Within r²SCAN, Y3Co2 (space group Pnnm) is found to have a slope of ln(magnetic moment) vs. ln(volume) of 1.18 and a B of 55.3 GPa. Within r²SCAN, face-centered cubic palladium is found to have an interband part of Im ε(ω) at a photon energy of 3 eV of 8.7 and an interband part of Im ε(ω) at a photon energy of 5 eV of 5.0. Within r²SCAN, VMoCr14 (space group Cmmm) is found to have a Mo NQCC (absolute value) of 1.10 MHz and a highest nuclear quadrupole resonance frequency of molybdenum of 0.317 MHz. Within r²SCAN, MgZn2Se3 (space group Cc) (at 300 K) is found to have a median phonon MFP for thermal transport of 160 nm, a median group velocity of heat-carrying phonons of 2.2 km s⁻¹ and a median lifetime of heat-carrying phonons of 60 ps. Within PET-MAD-S 1.6 (machine-learned potential), Hf4AsGaN2 (space group P-6m2) is found to have a mean atomic volume of 15.4 Å^3/atom. Sr2CoO2Cl2 (space group I4/mmm) was studied in r2SCAN+U and HSE06, where its total (electronic + ionic) dielectric constant equals 10.6. Within r²SCAN, TiNbCo6 (space group Fm-3m) is found to have a formation energy from the elements of -0.05 eV per atom. YMnPt6 (space group P4/mmm) was studied in r²SCAN, where its EFG tensor eigenvalue Vzz for Y equals -0.52 ×10²¹ V/m², its asymmetry parameter η of the Y EFG tensor equals 0.00, its EFG tensor eigenvalue Vzz for Mn equals -0.27 ×10²¹ V/m², its asymmetry parameter η of the Mn EFG tensor equals 0.00, its Mn NQCC (absolute value) equals 2.17 MHz and its highest nuclear quadrupole resonance frequency of manganese equals 0.652 MHz. YFe4P2 (space group P42/mnm) was studied in r²SCAN, where its partial DOS of Y 4d states at EF per eV and Y atom equals 0.22, its partial DOS of Fe 3d states at EF per eV and Fe atom equals 0.68 and its partial DOS of P 3p states at EF per eV and P atom equals 0.11. KCu2NbSe4 (space group Ama2) was studied in r2SCANh, where its calculated E_gap equals 2.26 eV. Within WC, Pb substituting for As in SrRh2As2 (space group I4/mmm) (1 in 10) (remark: doubtful: it includes the strain energy of another functional's geometry) is found to have a substitution energy E_sub of 1.31 eV. Within r2SCAN+rVV10, C5H5NIBr (space group P-1) is found to have a ⟨q_Bader⟩(C) of 0.20 e, a ⟨q_Bader⟩(H) of 0.21 e, a ⟨q_Bader⟩(N) of -1.37 e, a ⟨q_Bader⟩(I) of -0.70 e and a ⟨q_Bader⟩(Br) of -0.01 e. A (100) slab of Er2RuIn (space group P4/mmm) (outermost layer 2 Er, subsurface RuIn) was studied in r²SCAN, where its WF equals 2.96 eV. SrMgLa2O5 (space group Immm) was studied in rSCAN, where its electron effective mass equals 1.06 m0. Within HSE, Li on Be's site next to a vacancy of O in wurtzite BeO (space group P63mc) (remark: Li_Be–v_O(-3) is lower with its parts further apart) is found to have an E(-/3-) - E_VBM of 9.06 eV and an E_CBM - E(-/3-) of 0.52 eV. SrLaAuSi3 (space group Fmmm) was studied in r²SCAN, where its Fermi-level density of states equals 0.43 per eV per atom.